crystal, space group, method, computed band gap [eV]
GdBr2Cl, C2/m, HSE, 5.00
monoclinic C22H16O2, Pc, HSE, 2.97
Hg3MgS4, Amm2, BEEF-vdW, 0.24
monoclinic CoAc2PbO6, P21/c, r²SCAN+U, 1.44